Computed values

Calculations on Ba2Au2Al6Si3 in I4mm, No. 107 with r²SCAN yield a L* value of 78, an a* value of 0.00, a CIELAB b* of -2 and a chroma C* of 2.